trigonal TaCrGaC (P3̄m1, no. 164) | DFT-r2SCAN | electric field gradient (EFG) Vzz at tantalum nuclei: 6.19 ×10²¹ V/m² | EFG asymmetry (Ta): 0.00 | magnitude of CQ(Ta): 474 MHz | highest NQR transition frequency for Ta: 102 MHz | electric field gradient (EFG) Vzz at chromium nuclei: 0.95 ×10²¹ V/m² | EFG asymmetry (Cr): 0.00
trigonal SrAg₂Se₂ (P3̄m1, no. 164) | DFT-PBEsol | frequency of the lowest Γ-point optical mode (negative values denote imaginary frequencies): 49.73 cm^-1
CdIn4As4Se (R3m), N on Se's site | DFT-HSE06 | (0/-1) thermodynamic transition level above the valence band edge: 0.04 eV | (0/-1) thermodynamic transition level below the conduction band edge: 0.39 eV
orthorhombic Hf₆N₂Po (C222₁, no. 20) | DFT-r2SCAN | degree of elongation of the equilibrium particle shape: 1.07 | flatness of the Wulff polyhedron: 5.56 | Wulff area fraction of the main facet family: 76 % | ⟨γ⟩_Wulff: 0.64 J/m² | E_form (5 nm NP): -0.785 eV per atom | Wulff shape sphericity Ψ: 0.57
orthorhombic BaLaAuS₃ (Cmcm, no. 63), positive charge carriers (holes) | r2SCAN+SOC | S at carrier concentration 1e+18 cm⁻³ and T = 600 K: 645 μV K⁻¹ | S at carrier concentration 1e+19 cm⁻³ and T = 600 K: 448 μV K⁻¹ | S at carrier concentration 1e+20 cm⁻³ and T = 600 K: 263 μV K⁻¹ | S at carrier concentration 1e+21 cm⁻³ and T = 600 K: 130 μV K⁻¹
Hg3VO2F6 (C2/m) | r2SCAN+U+rVV10 shifted to the HSE06 gap | long-wavelength index of refraction: 1.91 | electronic part of the relative permittivity (εel): 3.66 | n at 589 nm: 1.97 | zero-frequency electronic birefringence Δn(0): 0.239 | optical anisotropy Δn (589 nm): 0.275 | direct optical absorption onset E_onset at 1 μm⁻¹: 2.87 eV
Pb3Sn2S4Se (R3m), -0.8% biaxial strain in the (0001) plane | DFT-r2SCAN | E(ε) − E(0): 1.243 meV/atom | avg. in-plane stress (+ = tension): -0.801 GPa
monoclinic ordered TiGe₀.₂₅Si₀.₇₅ (P2₁/m, no. 11) | DFT-r2SCAN | Ti-projected ⟨ωph⟩: 244 cm^-1 | Ge-projected ⟨ωph⟩: 202 cm^-1 | Si-projected ⟨ωph⟩: 338 cm^-1